First-principles data

TaNbC2 (10-14) (space group R-3m), sites: 1 | RPA, on RPBE's structures | adsorption energy of H in the RPA 0.14 eV